trigonal Ga16AsN15 (space group P3m1, #156)
functional: r2SCANh
calculated band gap including spin-orbit coupling: 1.58 eV
density: 6.13 g/cm3
ΔE vs. competing phases: 105 meV per atom

paratellurite (TeO2), temperature: 300, bands: hse06, carriers: holes, doping: 19
functional: derived from HSE06 and from r2SCAN's bands fitted to HSE06's (with spin-orbit coupling)
calculated band gap including spin-orbit coupling: 4.06 eV
expt.: optical gap = 3.75 eV (α)